Calculated properties

## Sr₄CaAu₂O₈ [No. 139]
DFT-r2SCAN results
maximum polar LO phonon wavenumber: 610 cm^-1

## Ba4Ga2O7 [P21/c], (010) surface
DFT-r2SCAN results
surface energy σ: 0.83 J/m^2

## V₅Te₈ [No. 12], (001) face, Te-terminated, with 2 V beneath
r²SCAN+rVV10 results
vacuum work function: 4.90 eV

## C14H12N2O4Pb [P-1]
r²SCAN+rVV10 results
formation energy relative to the convex hull: 144 meV per atom
atomization energy per atom: 5.17 eV/atom
density: 2.47 g/cm^3
formation enthalpy with spin-orbit coupling: -0.310 eV/atom

## CuGeAsS [No. 31], temperature: 300
DFT-HSE06 results
BTE-calculated κ_latt in the direction of easiest heat flow at 300 K (DFT-HSE06): 9.71 W m-1 K-1
mean lattice contribution to the thermal conductivity at 300 K with all elements monoisotopic (Boltzmann equation, HSE06): 8.53 W m-1 K-1
HSE06 four-phonon scattering fraction for heat-carrying modes at 300 K: 12.8 %
MFP below which phonons contribute 50% of κ_lat at 300 K (HSE06, BTE): 172.4 nm
lattice contribution to the a-axis thermal conductivity at 300 K (HSE06 + BTE): 9.71 W m-1 K-1
b-axis lattice thermal conductivity at 300 K (HSE06, phonon BTE): 7.47 W m-1 K-1

## GaPSeS₃ [No. 1]
DFT-r2SCAN results
splitting of the top two valence bands: 0.58 eV

## YTaON₂ [No. 1]
DFT-r2SCAN results
formation energy relative to the convex hull: 3 meV per atom
atomization energy per atom: 7.14 eV/atom
density: 8.43 g/cm^3
formation enthalpy with spin-orbit coupling: -2.243 eV/atom

## Li₂NiMn₂AlO₈ [No. 19]
PBEsol+DMFT at 600 K results
magnetic-ion share of the DMFT DOS at the gap edge where that share is smaller (0 if gapless or if a wide band sets the gap): 41 %

## PdPt3As [Cmcm]
DFT-r2SCAN results
colour parameter L*: 80
CIELAB a* (+ red, − green): 0.00
CIE 1976 b* coordinate: 4
C* (CIELAB color): 4

## RaGd₂Si₃O₁₀ [No. 11]
DFT-r2SCAN results
net spin moment: 0.00 μB/atom

## manganese aluminum [No. 221], -1% biaxial strain in the (111) plane
DFT-r2SCAN results
mean density of states in a window of roughly ±0.2 eV centred on E_F: 0.515 states/eV per atom
avg. Fermi velocity v_F: 5.498 10⁵ m/s
spin polarization P close to the Fermi level: -39.87 %
largest on-site spin moment: 3.358 μB
mean in-plane normal stress in the tension-positive convention: -2.689 GPa
experiment: unstrained MnAl (τ, P4/mmm): ordered moment 1.94 μB (for Mn)

## YbPb2P2 [R-3m]
r²SCAN+rVV10 results
number of electrons in occupied 3p states per P atom: 3.7
normalized first moment of the occupied P 3p projected density of states about E_F: -3.42 eV

## PdAlCrO₆ [No. 102], at 300 K
DFT-r2SCAN results
phonon thermal conductivity in the a direction inside one 100 nm grain: 13 W m-1 K-1
lattice thermal conductivity along the b axis within a single 100 nm grain: 13 W m-1 K-1
κ_L ∥ c (within one 100 nm grain): 15 W m-1 K-1

## Li₂FeGeO₄ [No. 31]
r²SCAN+U results
antiferromagnetic-to-paramagnetic transition temperature: 8.5 K
molecular-field ordering temperature: 15 K
Curie–Weiss temperature: -15 K
magnon energy bandwidth: 2.4 meV
maximum spin-wave velocity: 1.3 km s⁻¹
lowest magnon velocity: 0.42 km s⁻¹

## litidionite (KNaCuSi₄O₁₀)
r²SCAN+U results
V_zz at the K nucleus: 2.67 ×10²¹ V/m²
electric field gradient asymmetry η at the potassium nucleus: 0.95
magnitude of C_Q(K): 3.89 MHz
highest nuclear quadrupole resonance frequency of potassium: 2.21 MHz
V_zz at the Na nucleus: -1.51 ×10²¹ V/m²
electric field gradient asymmetry η at the sodium nucleus: 0.47

## CsBiMn2Br8 [R32]
r²SCAN+U+rVV10 results
E(VB) − E(VB−1) in the spin channel of the valence-band maximum: 0.00 eV

## orthorhombic bismuth metasilicate [No. 36]
DFT-r2SCAN results
powder SHG coefficient: 1.90 pm/V
maximum second-order NLO coefficient d for co-polarized fundamental and SH waves: 3.35 pm/V
Miller's ratio: 0.042 pm/V

## Na2SiO3 [Cmc21], at 600 K
DFT-r2SCAN results
frequency at which the normalised accumulated lattice thermal conductivity for 100 nm crystallites reaches 50%: 95 cm^-1
frequency at which the normalised accumulated lattice thermal conductivity for 100 nm crystallites reaches 90%: 588 cm^-1

## Ba2LaGeSe5 [Cmc21], (100) surface, ending in Ba2LaGeSe5 over Ba2LaGeSe5
r²SCAN+rVV10 results
vacuum work function: 4.32 eV

## zinc-blende indium monoarsenide [No. 216], Zn dopant on an In site (ZnIn)
r²SCAN+rVV10 with HSE06 band edges results
(1-/0) defect level above the top of the valence band: 0.02 eV
(1-/0) defect level below the bottom of the conduction band: 0.40 eV
experiment: InAs (F-43m): defect level above the valence band 25 meV (for Zn, acceptor); InAs (zincblende, F-43m): defect level above the valence band 0.01 eV (for Zn, shallow acceptor)

## LiBaGe2 [Pnma]
r²SCAN+SOC results
remark: The undoped crystal's own electrons and holes change the coefficient by 10 μV/K or more up to 10²¹ per cm³ at 300 K, up to 10²¹ at 600 K and up to 10²¹ at 900 K, and the second set's often at heavier doping and lower temperature too. Those values hang on the overlap, and on giving electrons and holes the same relaxation time. r2SCAN can close a real gap. HSE06 gives these bands no gap
Seebeck coefficient S_c of the undoped material at 300 K: -12 μV/K
Seebeck coefficient S_c of the undoped material at 600 K: -26 μV/K
Seebeck coefficient S_c of the undoped material at 900 K: -27 μV/K

## KCrVCl₆ [No. 163]
r²SCAN+U+rVV10 results
d_NN(Cr–Cl): 2.37 Å
d_NN(V–Cl): 2.48 Å
d_NN(K–Cl): 3.07 Å

## InV₂Cl₆ [No. 162]
r²SCAN+U+rVV10 results
electric field gradient asymmetry η at the chlorine nucleus: 0.54
magnitude of C_Q(Cl): 17.8 MHz
highest nuclear quadrupole resonance frequency of chlorine: 9.31 MHz

## MnPd9Ag2 [P4/mmm]
r²SCAN+SOC results
magnetic anisotropy constant K: -0.14 MJ/m³
magnetic polarization J (spin only): 0.39 T

## AcPdPt₂Ga₂ [No. 164]
DFT-r2SCAN results
number of electrons in occupied 5d states per Pt atom: 8.9
normalized first moment of the occupied Pt 5d projected density of states about E_F: -3.65 eV
number of electrons in occupied 4s states per Ga atom: 1.2
normalized first moment of the occupied Ga 4s projected density of states about E_F: -7.10 eV
number of electrons in occupied 4p states per Ga atom: 2.1
normalized first moment of the occupied Ga 4p projected density of states about E_F: -3.81 eV

## Sb2S3 [C2/m]
r²SCAN+rVV10 results
vibrational Helmholtz energy A_vib at 50 K: 31 meV per atom
vibrational Helmholtz energy A_vib at 100 K: 26 meV per atom
vibrational Helmholtz energy A_vib at 200 K: 4 meV per atom
vibrational Helmholtz energy A_vib at 298 K: -28 meV per atom
vibrational Helmholtz energy A_vib at 600 K: -168 meV per atom
vibrational Helmholtz energy A_vib at 1000 K: -414 meV per atom

## WFeAl [No. 107]
DFT-r2SCAN results
average volume per atom: 13.4 Å3/atom

## Zr3Fe2Ge4 [C2/m]
DFT-r2SCAN results
maximum spin moment within an atomic sphere: 2.08 μB

## half-Heusler CoMnTe
DFT-r2SCAN results
ħω_p: 3.88 eV
√⟨v_F²⟩: 4.80 ×10⁵ m/s
ρλ: 15.7 ×10⁻¹⁶ Ω m²
current spin polarisation P: 100 %

## LaCuGeF [No. 129]
DFT-r2SCAN results
width of the photon-energy range with hyperbolic dispersion: 0.92 eV
⟨ε_2^inter⟩ (800–2500 nm): 5.2

## Th₇Ru₃ [No. 186], neutral Ru vacancy (VRu), Ru-rich
DFT-r2SCAN results
energy of formation: 2.18 eV

## Ca2P2S6 [P21/c], at 600 K
DFT-r2SCAN results
median phonon MFP for thermal transport: 7.4 nm
median heat-carrier speed: 2.7 km s⁻¹
median heat-carrier lifetime: 2.6 ps